Calculated properties

We ran r²SCAN on CaBi₇Ti₆O₂₄ [P1, No. 1] and found that its conventional cell volume (Z = 1) is 485.6 Å³.